Calculated properties

1. Mg2SO (Cmmm): SCAN+rVV10 volume 17.1 Å³/atom
2. MgBePH (P3m1): DFT (LDA) volume 11.4 Å³/atom
3. Mg8NiPt2 (C2/m): DFT-r2SCAN volume 18.1 Å³/atom
4. Ba2InPO6 (Fm-3m), +2.25% (001) biaxial strain: DFT-r2SCAN volume 12.7 Å³/atom